Calculated properties

crystal & space group & theory & G [GPa] & Young's modulus [GPa] & Poisson's ratio & crystal density [g/cm³] & incompressibility K [GPa] & universal anisotropy index (5G_V/G$_{R}$ + K$_{V}$/K$_{R}$ − 6) \\
\hline
SrNiCu & P-6m2 & DFT (r2SCAN) & 28.9 & 75.0 & 0.30 & 5.58 & 59.4 & 0.11 \\